Calculated properties

Calculations on RhSb in P63/mmc with r2SCAN+rVV10 yield a net magnetic moment of 0.00 μB per formula unit.
With r²SCAN, we obtain for tetragonal Li2BeSiS4 in P-42m a net magnetic moment of 0.00 μB per formula unit.
With r²SCAN, we obtain for orthorhombic Ba6Si in Cmcm (remark: the magnetic order is undecided) a net magnetic moment of 0.32 μB per formula unit.
With r²SCAN, we obtain for orthorhombic Mo16Ni31Sn in Fmm2 a net magnetic moment of 0.00 μB per formula unit.
Calculations on tetragonal K2CaH4 in I4/mmm with r2SCAN+rVV10 yield a net magnetic moment of 0.00 μB per formula unit.
Calculations on GaWN3 in Cc with r²SCAN yield a net magnetic moment of 0.00 μB per formula unit.
Calculations on tetragonal MnPdGa2 in P4/mmm with PBEsol (remark: not the ground state) yield a net magnetic moment of 2.06 μB per formula unit.
Calculations on rhombohedral CoNbO3 in R-3 with SCAN+rVV10 (remark: not the ground state) yield a net magnetic moment of 2.0 μB per formula unit.